| crystal | space group | functional | remark | total magnetic moment [μB/formula unit] |
|---|---|---|---|---|
| WMnN2 | P6_3/mmc | MGGAC | other calculations of this phase find no net moment | 3.51 |
| Hg3Co4MgLi8 | P-42m | PBE | - | 0.00 |
| Pd2Se3S | P-3m1 | r²SCAN+rVV10 | - | 0.00 |
| SeOF2 | Pca2_1 | r²SCAN+rVV10 | - | 0.00 |